{"compound": "Ba2Pt3Ge5", "space_group": "Ibam, no. 72", "method": "DFT-r2SCAN", "resistivity times mean free path along worst axis [×10⁻¹⁶ Ω m²]": 36.6}
{"compound": "CoGaV3Se8", "space_group": "R3m, no. 160", "method": "r²SCAN and PBEsol+U", "largest shear thickness coupling k2 [%]": 0.1, "largest clamped film e31f [C/m²]": 0.12, "largest harvesting figure [GPa]": 0.08}
{"compound": "Cu6MgAl", "space_group": "Fm-3m", "method": "r²SCAN+D3(BJ)-ATM+SOC", "volume [Å³ per atom]": 12.3}
{"compound": "(010)-oriented Ag2GeTe3 surface", "space_group": "Cc, no. 9", "system": "6.7 Å thin film", "method": "DFT-HSE06", "calculated smallest direct gap [eV]": 1.388}
{"compound": "BaCaBeSb2", "space_group": "Cmc21", "system": "+1.6% biaxial strain in the (100) plane, other dimensions held", "method": "DFT-r2SCAN", "lowest optical phonon at the zone centre (negative if imaginary) [cm⁻¹]": 53.56}
{"compound": "Ta3RhPt2", "space_group": "P4/mmm", "method": "DFT-PBEsol", "elastic constant C33 [GPa]": 464.9, "elastic constant C44 [GPa]": 151.2, "Drude plasma energy (mean over directions) [eV]": 6.247, "Drude plasma energy (in the basal plane) [eV]": 6.658, "resistivity times mean free path, ρλ (mean over directions) [10⁻¹⁶ Ω m²]": 8.018, "resistivity times mean free path, ρλ (in the basal plane) [10⁻¹⁶ Ω m²]": 6.970}
{"compound": "EuAgAs", "space_group": "P63/mmc, no. 194", "method": "DFT-r2SCAN", "reflectance (450 nm) [%]": 50, "reflectance (550 nm) [%]": 43, "reflectance (633 nm) [%]": 38, "reflectance (650 nm) [%]": 37}
{"compound": "ordered SiSe0.5S1.5", "space_group": "Cm, no. 8", "method": "r²SCAN+rVV10", "distance to the next valence band [eV]": 0.75}
{"compound": "amorphous La2Si2O7", "system": "interstitial O", "method": "DFT-HSE06", "remark": "this method failed its lab check; a learned potential made the glass", "standard deviation over sites of the transition level above valence band (0/-1) [eV]": 0.56, "standard deviation over sites of the transition level above valence band (-1/-2) [eV]": 0.37, "standard deviation over sites of the transition level above valence band (0/-2) [eV]": 0.43}
{"compound": "Ca3Ga4", "space_group": "Immm, no. 71", "method": "DFT-r2SCAN", "electrons per atom (filled shells, Ga 4s)": 1.2, "band centre from the Fermi level (filled shells, Ga 4s) [eV]": -6.26, "electrons per atom (filled shells, Ga 4p)": 2.8, "band centre from the Fermi level (filled shells, Ga 4p) [eV]": -1.97}
{"compound": "SrGeSn2O6", "space_group": "Imm2, no. 44", "method": "HISS", "calculated smallest direct gap [eV]": 4.363}
{"compound": "Sr3P6O6N8", "space_group": "P-3, no. 147", "system": "C replacing N (CN), 2d site at fractional coordinates 1/3, 2/3, 0.58, in equilibrium with the competing phases the host would decompose into", "method": "r²SCAN with HSE06 band edges", "remark": "further charges may be stable", "formation energy with Fermi level in mid gap [eV]": 0.43}